Calculated properties

When Cu₂MgSiTe₂S₂ (space group C2, No. 5) is calculated with r2SCAN, the shear modulus of elasticity is 26 GPa and the elastic modulus (E) is 70 GPa. We ran r2SCAN+rVV10 on YScSb (space group I4/mmm) and found that its mean atoms-in-molecules (AIM) charge on Y is 1.47 e, its mean atoms-in-molecules (AIM) charge on Sc is 0.81 e and its mean atoms-in-molecules (AIM) charge on Sb is -2.28 e. We ran PET-OMat-S (machine-learned potential) on Ga3Al2AsSb4 (space group Imm2) (+1.5% uniaxial strain along [010], other dimensions held) and found that its lowest zone-centre optic mode frequency (negative when imaginary) is 45.24 cm⁻¹. When NaGa$_2$VO$_6$ (space group C2/c) is calculated with r2SCAN, the valence-band hole effective mass at an angle of 2° to c is 11 m0 and the hole mass 2° off the bc-plane normal is 38 m0. When VGa (space group Cmcm) (+0.75% isotropic strain within the (001) plane) is calculated with LDA, the average DOS within approximately ±0.2 eV of the Fermi level is 0.600 states/eV per atom, the mean Fermi velocity ⟨v$_F$⟩ is 2.715 10⁵ m/s, the ΔE vs. the undeformed cell is 1.186 meV/atom and the average in-plane stress (tensile positive) is 1.648 GPa. When Zr$_6$NiBi$_2$ (space group P-62m) is calculated with r2SCAN+rVV10, the average volume per atom is 21.9 Å³ per atom. When the (141) surface plane of Pb$_4$Bi$_5$Te$_5$ (space group Imm2) is calculated with r2SCAN+rVV10, the E$_{surf}$ is 0.40 J/m2. When Hf$_2$V$_2$CN$_2$ (space group Imm2) is calculated with r2SCAN+SOC, the average DOS within approximately ±0.2 eV of the Fermi level is 0.534 states/eV per atom. We ran r2SCAN+rVV10 on SrYAgTe2S (space group Cmcm) and found that its bulk modulus is 49 GPa. We ran r2SCAN+SOC on SrCaZnAs$_2$ (space group Cmc2$_1$) (remark: The undoped crystal's own electrons and holes change the coefficient by 10 μV/K or more up to 10¹⁸ per cm³ at 900 K, and the second set's often at heavier doping and lower temperature too. Those values hang on the gap, and on giving electrons and holes the same relaxation time. r2SCAN usually makes a gap too narrow. HSE06 gives these bands a gap of 1.24 eV) and found that its intrinsic thermopower at 600 K is -218 μV K⁻¹ and its intrinsic thermopower at 900 K is -174 μV K⁻¹. When In$_2$SnTeO$_8$ (space group Cmmm) is calculated with r2SCAN, the electron effective mass m* is 0.23 m0. When K₂Li₂UTe₄ (space group C2/m) is calculated with r2SCAN+rVV10, the occupation n_3p per K atom is 6.0, the K 3p-band center vs. VBM (occupied states) is -13.99 eV, the occupation n_6d per U atom is 2.4, the occupation n_5f per U atom is 2.9, the U 5f-band center vs. VBM (occupied states) is -0.52 eV and the occupation n_5s per Te atom is 1.7. We ran r2SCAN on Sc$_6$CoRh$_5$ (space group Cmmm) and found that its N(E$_F$) is 0.26 per eV per atom. We ran LDA on CaPb2Br6 (space group C2/m) and found that its average volume per atom is 31.0 Å³ per atom. When In$_4$P$_2$AsSb (space group P3m1) is calculated with PBEsol, the shear modulus (VRH average) is 24.38 GPa, the Young's modulus (Voigt–Reuss–Hill average) is 63.80 GPa, the C$_{11}$ is 89.08 GPa, the C$_{12}$ is 43.49 GPa, the C$_{13}$ is 31.60 GPa and the C$_{33}$ is 108.5 GPa. We ran r2SCAN on MnGaPa$_2$O$_8$ (space group C2/m) and found that its net magnetization is 0.00 μB per atom. When La$_2$Sc$_4$Si$_3$O$_2$ (space group I4/mmm) is calculated with r2SCAN, the bulk modulus is 91 GPa. When Cd3Ga2Te2O12 (space group I41/acd) is calculated with r2SCAN, the shear modulus of elasticity is 46 GPa and the elastic modulus (E) is 120 GPa. We ran r2SCAN on Ti$_6$MoRh$_5$ (space group Cmmm) and found that its bulk modulus is 204 GPa. We ran LDA on Ra$_2$SH$_2$ (space group I4/mmm) (remark: doubtful) and found that its hole effective mass (harmonic mean over directions) is 1.517 m0. We ran HSE06 on Ta$_2$W$_2$MoN$_5$ (space group P3m1) and found that its lowest zone-centre optic mode frequency (negative when imaginary) is 68.36 cm⁻¹. We ran r2SCAN+SOC on p-type transport in Ba$_8$ZrTi$_7$O$_{24}$ (space group I4mm) and found that its Seebeck coefficient α for a doping density of 1e+18/cm³ at 600 K is 716 μV K⁻¹, its Seebeck coefficient α for a doping density of 1e+19/cm³ at 600 K is 518 μV K⁻¹, its Seebeck coefficient α for a doping density of 1e+20/cm³ at 600 K is 321 μV K⁻¹ and its Seebeck coefficient α for a doping density of 1e+21/cm³ at 600 K is 130 μV K⁻¹. When Sr$_2$Mg$_5$Zn$_{12}$ (space group R-3m) is calculated with r2SCAN (remark: metallic, and in good metals electrons carry most of the heat), the ratio of bulk modulus to shear modulus is 1.53, the speed of longitudinal sound waves is 4.32 km/s, the v$_t$ is 2.55 km/s, the average elastic wave velocity v$_m$ is 2.83 km/s, the T$_D$ is 317 K and the glass limit of κ$_{lat}$ is 0.74 W/mK. We ran r2SCAN+rVV10 on perovskite lanthanum titanium trioxide (space group Pnma) and found that its a-axis plasma energy ħω_p is 0.59 eV, its plasma frequency along the b axis is 0.49 eV, its plasma frequency for light polarized along c is 0.57 eV and its largest principal value of the plasma frequency tensor is 0.59 eV.